First-principles data

r²SCAN+rVV10 run on monoclinic SiSeS (P2₁/c, monoclinic) finished: net moment m per formula unit = 0.00 Bohr magnetons
LDA run on orthorhombic Bi₃Fe₂AlO₉ (Cmmm, orthorhombic) (remark: another spin order may be lower) finished: net moment m per formula unit = 6.43 Bohr magnetons
r2SCAN run on hexagonal MgFe₂Ni₆Ge₄ (P6/mmm, hexagonal) finished: net moment m per formula unit = 0.00 Bohr magnetons
r²SCAN+rVV10 run on rhombohedral Sn₂SbSe (R3̄m, rhombohedral) finished: net moment m per formula unit = 0.00 Bohr magnetons
LDA (VWN) run on cubic FeNi₂Sb (Fm3̄m, cubic) (remark: not the ground state) finished: net moment m per formula unit = 3.03 Bohr magnetons
PBEsol run on Mg2Rh (I4/mmm) finished: net moment m per formula unit = 0.00 Bohr magnetons
r2SCAN run on Be5GeO4N2 (P-4m2) finished: net moment m per formula unit = 0.00 Bohr magnetons
r2SCAN run on tetragonal ZnO (P4₂/mcm, tetragonal) finished: net moment m per formula unit = 0.00 Bohr magnetons
HSE06+D3 run on Bi2AlS4Cl (C2/m) finished: net moment m per formula unit = 0.00 Bohr magnetons
r2SCAN run on fluorite-type CoSi₂ (Fm3̄m, cubic) finished: net moment m per formula unit = 0.00 Bohr magnetons
r²SCAN+U run on Fe(OH)F (Pnma) finished: net moment m per formula unit = 0.00 Bohr magnetons
HSEsol run on Ru2CoSi (F-43m) (remark: another spin order may be lower) finished: net moment m per formula unit = 4.7 Bohr magnetons